Task: estimate the DFT-PBEsol result for Co1 Fe1 Pt1 in P6₃/mmc (remark: without LO-TO splitting).
Answer: top zone-centre optical mode 295 cm^-1

Q: What does DFT-HSE06 give for the (201̄) face of S1 Se1 Si1 in C2/m (S-terminated, with Se beneath, from the bulk band edges)?
A: The E_vac − E_CBM is 3.4 eV.

Q: What does r²SCAN+rVV10 give for C₃₄H₂₈N₆O₂ in P1̄?
A: The V_zz(O) is 16.7 ×10²¹ V/m², the O-site field-gradient asymmetry parameter is 0.64, the O quadrupolar coupling constant C_Q (absolute value) is 10.3 MHz and the highest O NQR frequency is 2.90 MHz.

Task: estimate the DFT-r2SCAN result for Ba2 K3 O6 Os1 in C2/m.
Answer: magnitude of m_s(Os) with SOC 1.39 Bohr magnetons

Task: estimate the r²SCAN+U result for Sr2CoWO6 in P21/c (at 600 K).
Answer: phonon frequency below which 50% of the heat is carried for a grain size of 100 nm 66 cm^-1 and phonon frequency below which 90% of the heat is carried for a grain size of 100 nm 401 cm^-1

Task: estimate the DFT-PBEsol result for Bi1 F6 Hg1 Rb1 in P312.
Answer: incompressibility 22 GPa

Task: estimate the DFT-PBEsol result for Co4 Cr1 Rh4 in Cm (remark: doubtful).
Answer: formation energy per atom 0.0 eV/atom

Task: estimate the DFT-PBEsol result for As1 Au1 Ba2 in R3̄m.
Answer: elastic tensor component C33 27.20 GPa, elastic tensor component C44 22.57 GPa, isotropic Poisson ratio (VRH) 0.291, v_L (polycrystal) 2.708 km s⁻¹, isotropic aggregate V_S 1.471 km s⁻¹ and elastic-constant Debye temperature T_D 147.9 K

Q: What does rSCAN give for ordered AlAs₀.₇₅Sb₀.₂₅ in P4̄m2?
A: The formation energy per atom is -0.5 eV/atom.

Q: What does DFT-r2SCAN give for ordered Hf₀.₂₅Zr₀.₇₅ in P6₃/mmc?
A: The incompressibility is 99 GPa.

Q: What does BEEF-vdW give for ordered TiV₂Mo₀.₅W₀.₅Si₂ in Cm?
A: The average DOS within approximately ±0.4 eV of the Fermi level is 0.753 states/eV per atom and the TiV₂WSi₂–TiV₂MoSi₂ mixing energy (Amm2 endmembers as reference) is 0.129 meV/atom.

Task: estimate the DFT-r2SCAN result for Hf1 Na3 S6 V2 in C2/m.
Answer: conduction-band effective mass at 5° from [101] 7.5 m_0 and b-axis electron effective mass 29 m_0

Task: estimate the DFT-r2SCAN result for ScZrCS in P-3m1.
Answer: ρλ product along the least favorable axis 311 ×10⁻¹⁶ Ω m²

Q: What does r²SCAN with spin–orbit coupling give for holes in TiPtSi in F-43m (remark: The undoped crystal's own electrons and holes change the coefficient by 10 μV/K or more up to 10¹⁹ per cm³ at 900 K, and the second set's often at heavier doping and lower temperature too. Those values hang on the gap, and on giving electrons and holes the same relaxation time. HSE06 gives these bands a gap of 1.55 eV)?
A: The Seebeck coefficient at 900 K and a carrier concentration of 1e+18 cm⁻³ is 114 μV K⁻¹, the Seebeck coefficient at 900 K and a carrier concentration of 1e+19 cm⁻³ is 546 μV K⁻¹, the Seebeck coefficient at 900 K and a carrier concentration of 1e+20 cm⁻³ is 374 μV K⁻¹ and the Seebeck coefficient at 900 K and a carrier concentration of 1e+21 cm⁻³ is 191 μV K⁻¹.

Task: estimate the DFT-r2SCAN result for CuGa2AsSe2 in I-4m2 (at 300 K).
Answer: cubic anharmonic force as a percentage of the harmonic force at classical thermal displacements 19, 4ph percentage of the scattering rate of heat-carrying modes 13 and wave-like tunneling share of κ_L in percent 1

Q: What does r²SCAN+rVV10 with HSE06 band edges give for a Sn atom occupying an As lattice site (Sn(As)) in zinc-blende InAs in F4̄3m (in the growth that favours it most) (remark: further charges may be stable)?
A: The ΔH_f (E_F = E_VBM + E_g/2) is 0.97 eV.

Q: What does r²SCAN and r²SCAN+rVV10 give for Cu2 Si1 Te3 in Cc?
A: The wavenumber of the highest-lying longitudinal polar phonon is 366 cm^-1.

Q: What does DFT-HSE06 give for ordered Sr₀.₂₅Ca₀.₇₅S in Cmmm?
A: The calculated electronic band gap is 3.4 eV.

Q: What does DFT-r2SCAN give for Ag2 F7 Zr1 in C2/c?
A: The avg. Bader vol. (Ag) is 16.3 Å3, the avg. Bader vol. (Zr) is 9.1 Å3 and the avg. Bader vol. (F) is 11.2 Å3.

Task: estimate the r²SCAN+rVV10 result for Ge1 Sc4 Se7 in P3̄m1 (+0.75% uniaxial strain along [11-20]).
Answer: total energy per atom referenced to zero strain 0.361 meV/atom and uniaxial stress σ (positive in tension) 0.693 GPa

Q: What does DFT-HSE06 give for ordered Mg₀.₂Cd₀.₄Zn₀.₄Te in Imm2?
A: The calculated minimum direct energy gap is 1.998 eV.

Task: estimate the r²SCAN, against HSE06's band edges result for an As atom occupying an O lattice site (As(O)) in Ag1 B1 O2 in Cc.
Answer: acceptor ionization energy 1.02 eV, depth ΔE of the deepest defect level from the closer of E_c and E_v 1.02 eV, photon energy ħω_max at the maximum of the defect emission band 1.20 eV and classical capture barrier 0.64 eV

Task: estimate the r²SCAN+D4 result for a sheet of Cd2 Cl6 Mg1 in C2/m (1 layer).
Answer: surface ionization potential (IP) 8.3 eV

Q: What does DFT-r2SCAN give for Mo1 Pd1 Pt1 in Pmmn?
A: The Mo 4d orbital occupancy per atom is 5.1, the band center ε_4d − E_F of occupied Mo states is -2.93 eV, the Pd 4d orbital occupancy per atom is 9.2, the band center ε_4d − E_F of occupied Pd states is -3.55 eV, the Pt 5d orbital occupancy per atom is 8.8 and the band center ε_5d − E_F of occupied Pt states is -4.15 eV.